orthorhombic AgYBaS3 (space group Cmcm), electron carriers
functional: r2SCAN + spin-orbit coupling
(PF/τ)_max (300 K): 4.1 ×10¹⁰ W/(m K² s)
(PF/τ)_max (600 K): 12 ×10¹⁰ W/(m K² s)
(PF/τ)_max (900 K): 21 ×10¹⁰ W/(m K² s)

amorphous Al50Nb50 oxide
functional: r2SCAN+rVV10
remark: a learned potential made the glass
dens.: 3.97 g/cm^3

NaCu3Te2 (space group R-3m), electrons
functional: HSE06 + spin-orbit coupling
(PF/τ)_max (300 K): 11 ×10¹⁰ W/(m K² s)
(PF/τ)_max (600 K): 33 ×10¹⁰ W/(m K² s)
(PF/τ)_max (900 K): 63 ×10¹⁰ W/(m K² s)

tetragonal Pd9MnV2 (space group P4/mmm), keeping the Nb2MnPd9 lattice
functional: PET-OMat-S (machine-learned potential)
VRH shear modulus G: 62.10 GPa
Young's modulus (Voigt–Reuss–Hill average): 160.3 GPa
C11: 187.6 GPa
C12: 99.73 GPa
C13: 99.98 GPa
C33: 175.7 GPa

LiZrPdIn (space group F-43m), on the lattice of LiTiPdIn
functional: DD-RSH-CAM
calculated lowest direct bandgap: 1.221 eV

ZrPt3 on 4H-SiC(0001)
functional: r²SCAN
γ_int: 1.23 J m-2

triclinic C9H10N4S2 (space group P-1), vacant H site, crystallographic site 2i, (x, y, z) = (0.13, 0.06, 0.0)
functional: HSE06
ε(0/1+) − E_v: 0.27 eV
E_c − ε(0/1+): 3.94 eV
ε(1-/0) − E_v: 3.09 eV
E_c − ε(1-/0): 1.12 eV

monoclinic Ni4Ca3Ge2 (space group C2/m)
functional: r²SCAN
formation enthalpy: -0.43 eV atom⁻¹